We ran DFT-r2SCAN on monoclinic PaRbGeO5 in C2/c, No. 15 and found that its electrons per atom (filled shells, Ge 4s) is 0.6, its band centre from the valence band top (filled shells, Ge 4s) is -6.71 eV, its electrons per atom (filled shells, Ge 4p) is 1.0, its band centre from the valence band top (filled shells, Ge 4p) is -3.48 eV, its electrons per atom (filled shells, O 2p) is 4.8 and its band centre from the valence band top (filled shells, O 2p) is -1.79 eV.